orthorhombic Y2CuGe6 (Amm2, #38), (1 0 0) surface, terminated by Y2Ge2 over CuGe4 by r²SCAN → WF 3.72 eV
NbSn3S8, neutral tin monovacancy (site 2 of 2) in a sheet, 36-atom simulation cell by vdW-DF-cx → WF 6.32 eV